According to r²SCAN, LiSiAsSe (P3m1, #156) has a magnetic moment of 0.00 μB/formula unit.